Calculated properties

Formula	Symmetry	System	Method	Result
Sc6Ge2BiTe3	C2/m	-	r2SCAN meta-GGA	elastic stiffness constant C44 62.1 GPa; elastic stiffness constant C55 39.6 GPa; elastic stiffness constant C66 36.3 GPa; elastic stiffness constant C15 9.3 GPa; elastic stiffness constant C25 -4.7 GPa; elastic stiffness constant C35 -3.6 GPa
CsTmSnCl6	P312	-	r²SCAN+rVV10	effective mass of electrons 2.70 m_0
InNa4O6Sb	C2, No. 5	-	r2SCAN meta-GGA	B/G 1.56; v_l 5.84 km s⁻¹; transverse sound velocity 3.43 km s⁻¹; mean acoustic wave velocity 3.81 km s⁻¹; Θ_D 494 K; minimum lattice contribution to the thermal conductivity 1.3 W/(m·K)
S8V5	P-1, No. 2	-	r2SCAN meta-GGA	density of states at the Fermi energy 0.28 per eV per atom
BaLaTi2O5	P4/mmm	-	DFT (PBEsol)	ΔE_f -3.14 eV/atom
Hg3Rb2S8Ti2	P-1, No. 2	-	DFT (PBEsol)	transverse elastic wave velocity in the polycrystal 1.117 km s⁻¹; Debye temperature (elastic) 125.7 K
Au2Cu	C2/m, No. 12	-	r2SCAN meta-GGA	perceptual lightness L* 83; a* 3; color parameter b* 10; chroma (C*_ab) 11
Mo3S6Te2Ti	P3m1, No. 156	biaxial ε_∥ = -1.5%, (0001) plane	r²SCAN+D3(BJ)	unit-cell parameter a 3.245 Å; cell length c 25.61 Å; mass density 5.569 g/cc; avg. NN distance r_NN 2.455 Å; min. S–1NN distance 2.399 Å; longest S–neighbour distance in the first coordination sphere 2.419 Å